Computed values

formula	symmetry	system	method	remark	result
Y2Pd5Sn2	P4/mmm, tetragonal	-	r²SCAN	-	shear modulus 30.3 GPa; modulus of elasticity in tension 83.5 GPa; Poisson ratio (ν) 0.38; ρ_calc 8.87 g/cm³; bulk modulus (K) 111 GPa; universal anisotropic index 0.69
BaP4O11	P2_1/c, monoclinic	-	r²SCAN	-	hole effective mass mh* at 11° to the [10−1] axis 34 m_e
SrSn2I6	C2/m, monoclinic	-	r2SCAN+rVV10	-	electron effective mass along [010] 0.26 m_e; electron effective mass at 12° from c* 1.1 m_e; electron effective mass me* at 12° from a 4.1 m_e
MgCu2In	Fm-3m	(110) surface, 11.1 Å film	MS-PBEl	doubtful: it includes the strain energy of another functional's geometry	surface energy γ 0.92 J/m²
CuCd2GaO4	I-42m, tetragonal	-	GGA-PBEsol	-	lowest q = 0 optical phonon frequency ν_opt (minus sign if imaginary) -81.84 cm⁻¹
MnPt2Cu	I4/mmm, tetragonal	-	r²SCAN	-	volume-normalised absorption cross-section of a small spherical particle in water over 400–700 nm 13 μm²/μm³; volume-normalised absorption cross-section of a small spherical particle in water over 700–1350 nm 4.8 μm²/μm³
CoTh2Br2	C2/m, monoclinic	-	r2SCAN+rVV10	-	mean net atomic charge of Co from Bader analysis -1.80 e; mean net atomic charge of Th from Bader analysis 1.60 e; mean net atomic charge of Br from Bader analysis -0.70 e
Cs2NaTlBi2	Ibam, orthorhombic	-	r2SCAN+rVV10	-	volume per atom 41.3 Å³ per atom
KCaBeCl5	C2/c, monoclinic	-	r2SCAN+rVV10	-	electron effective mass along [010] 0.60 m_e; conduction-band effective mass normal to the (001) plane 0.65 m_e; electron effective mass along the a axis 0.76 m_e
Th3GeO4	P4/mmm	-	GGA-PBEsol	-	shear modulus 48 GPa; modulus of elasticity in tension 129 GPa
C4N4S4Cl2	Pbca, orthorhombic	-	r2SCAN+rVV10	-	Vzz(Cl) 36.5 ×10²¹ V/m²; Cl quadrupolar asymmetry parameter ηQ 0.13; Cl quadrupolar coupling constant CQ (absolute value) 72.2 MHz; highest NQR transition frequency for Cl 36.2 MHz
V5CuC2	Immm, orthorhombic	on the lattice of V5AuC2	BEEF-vdW	-	DOS within ~0.2 eV of EF 0.771 states/eV per atom